First-principles data

Ta3Sb(PO4)6 in R3 by DFT-r2SCAN -> r2SCAN gap without the coupling 2.71 eV
MgHf₃Mn₂ in P4/mmm by DFT-r2SCAN -> net moment 0.00 μB per atom
Cd₂Ga₂S₅ in C2, substitutional P impurity at the S site (PS) by the study of a defect (r2SCAN, along one configuration coordinate) -> room-temperature width of the acceptor's emission band 0.40 eV, defect's Huang-Rhys factor 25.1
MnNiPtIn in F4̄3m by DFT-r2SCAN -> electrons per atom (filled shells, In 5s) 1.2, band centre from the Fermi level (filled shells, In 5s) -6.95 eV, electrons per atom (filled shells, In 5p) 2.6, band centre from the Fermi level (filled shells, In 5p) -3.98 eV
Sc₃Ni₂Sn₄ in C2/m by DFT-r2SCAN -> permittivity at 633 nm (ε1) 7.2, permittivity at 633 nm (ε2) 18
VZrCN in I4₁md by SevenNet-l3i5 (machine-learned potential) -> volume 10.9 Å³ per atom
rhombohedral LiPb(011̄2) on monoclinic As₂Se₃(010) by r2SCAN+rVV10 (remark: this method failed a lab check: work of separation) -> work of separation 0.54 J/m²
Co₆Si₂B (101̄0) surface in P6̄2m, Co termination above Si by DFT-r2SCAN -> tensile surface stress averaged over directions 2.9 N/m
fcc nickel, substitutional Re impurity (ReNi), 1-in-27 replacement by OFR2 -> density of states within about 0.4 eV of the Fermi level 1.353 states/eV per atom, spin polarisation near the Fermi level -54.42 %, net spin moment of the cell 14.76 μB, largest spin moment on one atom 0.739 μB
Ti₂CoNiSi₂ in R3m by LAK (remark: doubtful: it includes the strain energy of another functional's geometry) -> energy of formation -0.18 eV per atom
BeCN2 in I-4m2, +2% uniaxial strain along [001] by DFT (LDA) -> volume 9.1 Å³ per atom
CeNiPuO₆ in P3̄1c by r2SCAN+U -> sizes of spin moments (with spin-orbit coupling, Ni) 1.65 μB, sizes of spin moments (with spin-orbit coupling, Pu) 1.81 μB, net spin moment (with spin-orbit coupling) 3.78 μB per formula unit
Hf₃Mn₂Ni in P4/mmm by DFT-r2SCAN -> colour CIELAB (L*) 74, colour CIELAB (a*) 3, colour CIELAB (b*) -3, colour CIELAB (C*) 4
La3Au2Si4 in C2/m by DFT-r2SCAN -> density of states within about 0.2 eV of the Fermi level 0.461 states/eV per atom, shear modulus (Hill average) 57.88 GPa, Young's modulus (Hill average) 144.3 GPa, Poisson's ratio (Hill average) 0.247, longitudinal speed of sound in a polycrystal 4.807 km/s, transverse speed of sound in a polycrystal 2.788 km/s
VNi₆Ir in Amm2 by DFT-r2SCAN -> net moment 0.38 μB per atom
Ba₃(BO₃)(PO₄) in P6₃mc by r2SCAN with spin–orbit coupling -> valence spin splitting 0.00 meV, conduction spin splitting 0.00 meV
La(OH)Br₂ in P2₁/m by r2SCAN+rVV10 -> electron density of states mass 1.3 m_e, effective density of conduction states at 300 K 3.8e+19 per cm³, distance to the next conduction band 0.29 eV, hole mass 1.3 m_e, hole density of states mass 1.4 m_e, effective density of valence states at 300 K 4.1e+19 per cm³
Ba(BF4)2 in C2/m, interstitial H, in the growth that favours it most by r2SCAN with HSE06 band edges -> formation energy with Fermi level in mid gap 1.86 eV
melt-quenched amorphous Si₀.₆₆Y₀.₃₄O₁.₈₃ by DFT-r2SCAN (remark: a learned potential made the glass) -> theoretical gap with tail states 4.682 eV
alpha-PbAlO(BO₃) by r2SCANh -> theoretical band gap 4.10 eV
Ba₅TiN₄F₂ in Amm2 by DFT-r2SCAN -> mean electron mass 0.89 electron masses
MgZr₃N in C2/m by DFT-r2SCAN -> colour CIELAB (L*) 78, colour CIELAB (a*) 0.00, colour CIELAB (b*) 2, colour CIELAB (C*) 2
Rh₂CuZn in C2/m by DFT-r2SCAN -> states at the Fermi level per eV per atom of its element (Rh 4d) 1.30, states at the Fermi level per eV per atom of its element (Cu 3d) 0.32, states at the Fermi level per eV per atom of its element (Zn 3d) 0.023
C11H19Cl2FeN2PS in P-1 by r2SCAN+rVV10 -> quadrupole coupling size (S) 30.1 MHz, highest NQR line (S) 15.4 MHz